Computed values

Formula  Symmetry  Functional  max. spin moment in a sphere (excl. 4f moments) [μ_B]  avg. spin splitting (VBM − 1 eV to VBM) [eV]  Average spin splitting within 1 eV above the conduction band minimum [eV]  Energy change from the most favourable altermagnetic order to the most favourable competing order [meV per magnetic atom]
SmCrO3  Pnma  r2SCAN+U  2.38  0.018  0.012  5.8